Task: estimate the r2SCAN result for CoRhAl2 (P4/mmm).
Answer: field gradient Vzz (Co) 0.22 ×10²¹ V/m², field gradient's asymmetry (Co) 0.00, quadrupole coupling size (Co) 2.28 MHz, highest NQR line (Co) 0.488 MHz, field gradient Vzz (Rh) -1.42 ×10²¹ V/m² and field gradient's asymmetry (Rh) 0.00